Calculations on LiAg3O2 [Ibam] with r²SCAN with independent particles and HSE06's gap, where absorption reaches 1 per μm (remark: 0.57 eV above the gap) yield a threshold energy hν for an absorption coefficient of 1 per micron of 2.41 eV. With r²SCAN+rVV10 with independent particles and G0W0's gap, where absorption reaches 1 per μm, we obtain for β-TeI [C2/m] (remark: by direct transitions alone, 0.40 eV above the indirect gap) a threshold energy hν for an absorption coefficient of 1 per micron of 1.81 eV. Calculations on triclinic Ag2Mo2O7 with r²SCAN with independent particles and HSE06's gap, where absorption reaches 1 per μm (remark: by direct transitions alone, 0.10 eV above the indirect gap) yield a threshold energy hν for an absorption coefficient of 1 per micron of 3.19 eV. Calculations on Sr8Al12O21Te2 [Cm] with r²SCAN with independent particles and HSE06's gap, where absorption reaches 1 per μm yield a threshold energy hν for an absorption coefficient of 1 per micron of 3.58 eV. Calculations on KAgTe [P4/nmm] with r²SCAN+rVV10 with independent particles and r²SCAN+rVV10's gap, where absorption reaches 1 per μm yield a threshold energy hν for an absorption coefficient of 1 per micron of 1.36 eV. With r²SCAN+rVV10 with independent particles and r²SCAN+rVV10's gap, where absorption reaches 1 per μm, we obtain for CsRb2OBr [P4/mmm] a threshold energy hν for an absorption coefficient of 1 per micron of 2.76 eV. With r²SCAN with independent particles and r²SCAN's gap, where absorption reaches 1 per μm, we obtain for HfGeTe4 [Pmn21] (gap: own, wavelength: 589, thickness: 500) a threshold energy hν for an absorption coefficient of 1 per micron of 1.01 eV. Calculations on In2ZrBr3Cl3 [R3] with r²SCAN+rVV10 with independent particles and HSE06's gap, where absorption reaches 1 per μm (remark: by direct transitions alone, 0.18 eV above the indirect gap) yield a threshold energy hν for an absorption coefficient of 1 per micron of 3.32 eV. With r²SCAN with independent particles and HSE06's gap, where absorption reaches 1 per μm, we obtain for Mg2NbN3 [C2/m] (remark: by direct transitions alone, 1.00 eV above the indirect gap) a threshold energy hν for an absorption coefficient of 1 per micron of 2.78 eV. Calculations on TiO(SeO4) [Pnma] with r²SCAN with independent particles and HSE06's gap, where absorption reaches 1 per μm yield a threshold energy hν for an absorption coefficient of 1 per micron of 3.85 eV. Calculations on GaBr2O4(ClO2) [P1] (gap: HSE06, wavelength: 589, thickness: 500) with r²SCAN with independent particles and HSE06's gap, where absorption reaches 1 per μm (remark: by direct transitions alone, 0.48 eV above the indirect gap) yield a threshold energy hν for an absorption coefficient of 1 per micron of 3.94 eV. With r²SCAN with independent particles and HSE06's gap, where absorption reaches 1 per μm, we obtain for K3TaSe4 [I-43m] a threshold energy hν for an absorption coefficient of 1 per micron of 2.84 eV.